{"compound": "Cd1 Ga1 Sb1 Se1", "space_group": "R3m, rhombohedral", "method": "r2SCAN+rVV10", "square root of the c-axis mean-square displacement (MSD) of Se at 298 K [Å]": 0.106, "root-mean-square displacement of selenium perpendicular to the c axis at 298 K [Å]": 0.121}
{"compound": "barium aluminum hydride (BaAl2H8)", "space_group": "R-3m, rhombohedral", "method": "DFT-HSE06", "theoretical direct gap E_g^dir [eV]": 5.17, "theoretical band gap including spin-orbit coupling [eV]": 4.84}
{"compound": "Po1 Sc1", "space_group": "P6_3/mmc, hexagonal", "method": "DFT-r2SCAN", "G-modulus [GPa]": 27, "Young's modulus [GPa]": 70}
{"compound": "BiCuS2 (001) [Pnma] covered by AlTi4N3 (0001) [P6_3/mmc]", "method": "r2SCAN+rVV10 with HSE06 band edges", "remark": "this method failed a lab check: a barrier's change between two metals on one substrate", "hole injection barrier [eV]": 1.14}
{"compound": "intermetallic La2Pt3Sn", "space_group": "P6_3/mmc, hexagonal", "method": "DFT-r2SCAN", "mean atoms-in-molecules (AIM) basin volume for La [Å3]": 21.6, "mean atoms-in-molecules (AIM) basin volume for Pt [Å3]": 26.0, "mean atoms-in-molecules (AIM) basin volume for Sn [Å3]": 24.7}
{"compound": "Cd3InO4", "space_group": "I-42m", "method": "DFT-r2SCAN", "net magnetization [μ_B/atom]": 0.00}
{"compound": "double perovskite La2ZnRhO6", "method": "DFT-r2SCAN", "rhodium site moment [μB]": 0.52}
{"compound": "thallium mercury chloride (Tl10Hg3Cl16)", "space_group": "I4/m, tetragonal", "method": "r2SCAN+rVV10 shifted to the HSE06 gap", "zero-frequency electronic refractive index": 2.13, "high-frequency dielectric constant": 4.56, "n(589 nm)": 2.23, "birefringence Δn at long wavelengths": 0.012, "Δn(589 nm)": 0.015, "V_d": 15}